Simulation summary

| compound | space group | theory | result |
|---|---|---|---|
| orthorhombic SrGaF | Cmcm | r²SCAN | conventional cell volume 261.2 Å³; number of atoms in the cell 12; volume per atom 21.77 Å³ |
| monoclinic Fe₃O₄Br | Cc | GGA-PBE | unit cell volume 687.0 Å³; number of formula units Z 4 |
| NaGaI4 | I-4 | r²SCAN | unit cell volume (Z = 2) 561.9 Å³ |
| orthorhombic Ru₂PtNi | Pmm2 | GGA-PBEsol | unit cell volume 52.35 Å³; number of formula units Z 1 |
| hexagonal Sr₂NiIr₃ | P6₃/mmc | r²SCAN | unit cell volume 223.6 Å³; number of atoms in the cell 12; volume per atom 18.63 Å³ |
| Pt2GaSn | Fdd2 | SOGGA | unit cell volume (64 atoms) 1147 Å³; volume per atom 17.92 Å³ |
| SbO2IF8 | P21/c | r²SCAN+D3(BJ)-ATM | volume of the unit cell (Z = 4) 661.0 Å³; volume per atom 13.77 Å³ |
| tetragonal V₅Ru₂Pt₃ | P4/mmm | r²SCAN | unit cell volume 140.7 Å³; number of atoms in the cell 10; volume per atom 14.07 Å³ |